- MgCrF$_4$ (C2/c, No. 15): r2SCAN+U Curie temperature 4.0 K, mean field temperature 6.7 K, Curie Weiss temperature 6.7 K, magnon bandwidth 1.7 meV, spin wave stiffness 1.6 meV Å², exchange stiffness 0.04 pJ/m